Task: estimate the r²SCAN result for In in place of Si at the interface of ZrSi(001) on Si(111) (1.95×10¹⁴ per cm²) (remark: the contact is strongly strained; an idealized interface; this method failed its lab check).
Answer: segregation energy from bulk Si -0.92 eV, segregation energy from bulk ZrSi -1.47 eV and impurity energy in bulk ZrSi relative to bulk silicon 0.55 eV